Calculated properties

- ScCuSi [P21/m]: r²SCAN plasma energy 1.41 eV, root mean square (RMS) electron velocity on the Fermi surface 3.02 ×10⁵ m/s, figure of merit ρ0λ 80.9 ×10⁻¹⁶ Ω m², smallest principal plasma frequency 0.99 eV, largest principal plasma frequency 1.82 eV, ρλ product along the best axis 52.7 ×10⁻¹⁶ Ω m²
- Ti₃Er₂Si₄ [#92]: r²SCAN plasma energy 1.72 eV, root mean square (RMS) electron velocity on the Fermi surface 1.82 ×10⁵ m/s, figure of merit ρ0λ 32.4 ×10⁻¹⁶ Ω m², smallest principal plasma frequency 1.30 eV, largest principal plasma frequency 1.90 eV, ρλ product along the best axis 27.2 ×10⁻¹⁶ Ω m²
- Sn₂IrLa₃ [#62]: r²SCAN plasma energy 0.95 eV, root mean square (RMS) electron velocity on the Fermi surface 2.35 ×10⁵ m/s, figure of merit ρ0λ 138 ×10⁻¹⁶ Ω m², smallest principal plasma frequency 0.57 eV, largest principal plasma frequency 1.33 eV, ρλ product along the best axis 79.7 ×10⁻¹⁶ Ω m²
- Al₆Ni₅Co [#65]: r²SCAN plasma energy 5.04 eV, root mean square (RMS) electron velocity on the Fermi surface 5.73 ×10⁵ m/s, figure of merit ρ0λ 12.0 ×10⁻¹⁶ Ω m², smallest principal plasma frequency 4.45 eV, largest principal plasma frequency 5.39 eV, ρλ product along the best axis 10.4 ×10⁻¹⁶ Ω m²
- InCu₂Se₂S [#9]: r²SCAN plasma energy 2.60 eV, root mean square (RMS) electron velocity on the Fermi surface 3.44 ×10⁵ m/s, figure of merit ρ0λ 26.9 ×10⁻¹⁶ Ω m², smallest principal plasma frequency 2.20 eV, largest principal plasma frequency 3.05 eV, ρλ product along the best axis 19.9 ×10⁻¹⁶ Ω m²
- AlGa₂AuLa [#44]: r²SCAN plasma energy 4.12 eV, root mean square (RMS) electron velocity on the Fermi surface 7.50 ×10⁵ m/s, figure of merit ρ0λ 22.8 ×10⁻¹⁶ Ω m², smallest principal plasma frequency 3.75 eV, largest principal plasma frequency 4.43 eV, ρλ product along the best axis 20.1 ×10⁻¹⁶ Ω m²
- Ni₂Co₃ [#166]: r²SCAN plasma energy 7.08 eV, root mean square (RMS) electron velocity on the Fermi surface 5.10 ×10⁵ m/s, figure of merit ρ0λ 6.28 ×10⁻¹⁶ Ω m², smallest principal plasma frequency 6.20 eV, largest principal plasma frequency 7.49 eV, ρλ product along the best axis 5.21 ×10⁻¹⁶ Ω m²
- Y3PtO [Cmcm]: r²SCAN plasma energy 2.47 eV, root mean square (RMS) electron velocity on the Fermi surface 2.73 ×10⁵ m/s, figure of merit ρ0λ 23.7 ×10⁻¹⁶ Ω m², smallest principal plasma frequency 1.44 eV, largest principal plasma frequency 3.26 eV, ρλ product along the best axis 14.1 ×10⁻¹⁶ Ω m²
- GaAgCaSr [#38]: r²SCAN plasma energy 3.87 eV, root mean square (RMS) electron velocity on the Fermi surface 4.28 ×10⁵ m/s, figure of merit ρ0λ 16.4 ×10⁻¹⁶ Ω m², smallest principal plasma frequency 2.74 eV, largest principal plasma frequency 4.72 eV, ρλ product along the best axis 11.2 ×10⁻¹⁶ Ω m²
- CuPd₂Zr₃ [#123]: r²SCAN plasma energy 4.76 eV, root mean square (RMS) electron velocity on the Fermi surface 3.90 ×10⁵ m/s, figure of merit ρ0λ 9.44 ×10⁻¹⁶ Ω m²
- AgCu₅Pd₆ [#65]: r²SCAN plasma energy 6.27 eV, root mean square (RMS) electron velocity on the Fermi surface 6.78 ×10⁵ m/s, figure of merit ρ0λ 9.42 ×10⁻¹⁶ Ω m², smallest principal plasma frequency 5.95 eV, largest principal plasma frequency 6.47 eV, ρλ product along the best axis 8.41 ×10⁻¹⁶ Ω m²
- FeCrMo [#166]: r²SCAN plasma energy 2.31 eV, root mean square (RMS) electron velocity on the Fermi surface 1.49 ×10⁵ m/s, figure of merit ρ0λ 15.3 ×10⁻¹⁶ Ω m², smallest principal plasma frequency 2.18 eV, largest principal plasma frequency 2.37 eV, ρλ product along the best axis 14.7 ×10⁻¹⁶ Ω m²
- Ni9CuGa2 [P4/mmm]: r²SCAN plasma energy 4.13 eV, root mean square (RMS) electron velocity on the Fermi surface 3.32 ×10⁵ m/s, figure of merit ρ0λ 11.9 ×10⁻¹⁶ Ω m², smallest principal plasma frequency 3.77 eV, largest principal plasma frequency 4.30 eV, ρλ product along the best axis 10.7 ×10⁻¹⁶ Ω m²
- Ce₃Na₅O₈ [#166]: r2SCAN+U plasma energy 0.29 eV, root mean square (RMS) electron velocity on the Fermi surface 0.30 ×10⁵ m/s, figure of merit ρ0λ 184 ×10⁻¹⁶ Ω m², smallest principal plasma frequency 0.05 eV, largest principal plasma frequency 0.36 eV, ρλ product along the best axis 124 ×10⁻¹⁶ Ω m²
- Pd₅Hf₃ [#123]: r²SCAN plasma energy 4.33 eV, root mean square (RMS) electron velocity on the Fermi surface 5.30 ×10⁵ m/s, figure of merit ρ0λ 14.4 ×10⁻¹⁶ Ω m², smallest principal plasma frequency 3.35 eV, largest principal plasma frequency 4.74 eV, ρλ product along the best axis 12.0 ×10⁻¹⁶ Ω m²
- Ta₂YN₄ [#63]: r²SCAN plasma energy 2.83 eV, root mean square (RMS) electron velocity on the Fermi surface 4.59 ×10⁵ m/s, figure of merit ρ0λ 34.2 ×10⁻¹⁶ Ω m², smallest principal plasma frequency 1.40 eV, largest principal plasma frequency 4.41 eV, ρλ product along the best axis 16.4 ×10⁻¹⁶ Ω m²
- MoNb₂Ti₃ [#11]: r²SCAN plasma energy 3.53 eV, root mean square (RMS) electron velocity on the Fermi surface 2.83 ×10⁵ m/s, figure of merit ρ0λ 12.4 ×10⁻¹⁶ Ω m², smallest principal plasma frequency 3.13 eV, largest principal plasma frequency 4.14 eV, ρλ product along the best axis 9.45 ×10⁻¹⁶ Ω m²
- Al₃Ni₃Zr₂Sc [#38]: r²SCAN plasma energy 3.46 eV, root mean square (RMS) electron velocity on the Fermi surface 3.91 ×10⁵ m/s, figure of merit ρ0λ 16.9 ×10⁻¹⁶ Ω m², smallest principal plasma frequency 2.17 eV, largest principal plasma frequency 5.13 eV, ρλ product along the best axis 8.38 ×10⁻¹⁶ Ω m²
- filled skutterudite Co₄SrSb₁₂: r²SCAN plasma energy 2.29 eV, root mean square (RMS) electron velocity on the Fermi surface 3.68 ×10⁵ m/s, figure of merit ρ0λ 36.6 ×10⁻¹⁶ Ω m², spin polarization P of the electric current 100 %
- Rh₂Ni₃Co [#12]: r²SCAN plasma energy 5.11 eV, root mean square (RMS) electron velocity on the Fermi surface 3.42 ×10⁵ m/s, figure of merit ρ0λ 7.98 ×10⁻¹⁶ Ω m², smallest principal plasma frequency 4.31 eV, largest principal plasma frequency 6.17 eV, ρλ product along the best axis 5.59 ×10⁻¹⁶ Ω m²
- Fe₇Sc₄Ge₆ [#229]: r²SCAN plasma energy 2.45 eV, root mean square (RMS) electron velocity on the Fermi surface 2.38 ×10⁵ m/s, figure of merit ρ0λ 22.2 ×10⁻¹⁶ Ω m², spin polarization P of the electric current 31 %
- Sn₈ZnSr₄ [#25]: r²SCAN plasma energy 3.92 eV, root mean square (RMS) electron velocity on the Fermi surface 6.56 ×10⁵ m/s, figure of merit ρ0λ 22.7 ×10⁻¹⁶ Ω m², smallest principal plasma frequency 1.10 eV, largest principal plasma frequency 4.90 eV, ρλ product along the best axis 15.3 ×10⁻¹⁶ Ω m²
- AlInNb₄C₂ [#187]: r²SCAN plasma energy 4.29 eV, root mean square (RMS) electron velocity on the Fermi surface 4.92 ×10⁵ m/s, figure of merit ρ0λ 14.5 ×10⁻¹⁶ Ω m², smallest principal plasma frequency 2.47 eV, largest principal plasma frequency 4.95 eV, ρλ product along the best axis 11.1 ×10⁻¹⁶ Ω m²
- SrPdZn2Si [Imm2]: r²SCAN plasma energy 4.97 eV, root mean square (RMS) electron velocity on the Fermi surface 6.52 ×10⁵ m/s, figure of merit ρ0λ 14.6 ×10⁻¹⁶ Ω m², smallest principal plasma frequency 4.40 eV, largest principal plasma frequency 5.34 eV, ρλ product along the best axis 12.9 ×10⁻¹⁶ Ω m²
- Au₃IrBa₇ [#8]: r²SCAN plasma energy 1.41 eV, root mean square (RMS) electron velocity on the Fermi surface 2.31 ×10⁵ m/s, smallest principal plasma frequency 1.27 eV, largest principal plasma frequency 1.63 eV
- La₆As₅Se [#12]: r2SCAN+rVV10 plasma energy 2.83 eV, root mean square (RMS) electron velocity on the Fermi surface 6.56 ×10⁵ m/s, figure of merit ρ0λ 40.6 ×10⁻¹⁶ Ω m², smallest principal plasma frequency 2.73 eV, largest principal plasma frequency 2.92 eV, ρλ product along the best axis 37.5 ×10⁻¹⁶ Ω m²
- Ga₂In₅Mg [#139]: r²SCAN plasma energy 8.84 eV, root mean square (RMS) electron velocity on the Fermi surface 12.6 ×10⁵ m/s, figure of merit ρ0λ 8.35 ×10⁻¹⁶ Ω m², smallest principal plasma frequency 8.56 eV, largest principal plasma frequency 9.38 eV, ρλ product along the best axis 7.39 ×10⁻¹⁶ Ω m²
- In₂Ca₆NF [#225]: r²SCAN plasma energy 3.71 eV, root mean square (RMS) electron velocity on the Fermi surface 4.33 ×10⁵ m/s, figure of merit ρ0λ 18.6 ×10⁻¹⁶ Ω m², spin polarization P of the electric current -19 %
- MoNb₄Ta₂ [#2]: r²SCAN plasma energy 6.59 eV, root mean square (RMS) electron velocity on the Fermi surface 5.03 ×10⁵ m/s, figure of merit ρ0λ 6.37 ×10⁻¹⁶ Ω m², smallest principal plasma frequency 6.40 eV, largest principal plasma frequency 6.75 eV, ρλ product along the best axis 6.05 ×10⁻¹⁶ Ω m²
- Au₃Sr₃Ge₂ [#63]: r²SCAN plasma energy 2.23 eV, root mean square (RMS) electron velocity on the Fermi surface 4.38 ×10⁵ m/s, figure of merit ρ0λ 47.2 ×10⁻¹⁶ Ω m², smallest principal plasma frequency 0.74 eV, largest principal plasma frequency 2.86 eV, ρλ product along the best axis 30.2 ×10⁻¹⁶ Ω m²
- AuCu₂GeSe₄ [#121]: r²SCAN plasma energy 2.68 eV, root mean square (RMS) electron velocity on the Fermi surface 3.12 ×10⁵ m/s, figure of merit ρ0λ 23.3 ×10⁻¹⁶ Ω m², smallest principal plasma frequency 2.57 eV, largest principal plasma frequency 2.74 eV, ρλ product along the best axis 22.2 ×10⁻¹⁶ Ω m²
- CuNiSe2 [P-1]: r²SCAN plasma energy 3.35 eV, root mean square (RMS) electron velocity on the Fermi surface 3.68 ×10⁵ m/s, figure of merit ρ0λ 17.0 ×10⁻¹⁶ Ω m², smallest principal plasma frequency 2.84 eV, largest principal plasma frequency 3.72 eV, ρλ product along the best axis 13.7 ×10⁻¹⁶ Ω m²